InYPo2 [R-3m] by TM → unit cell volume (hexagonal axes) 412.6 Å³, number of atoms in the cell 12, volume per atom 34.38 Å³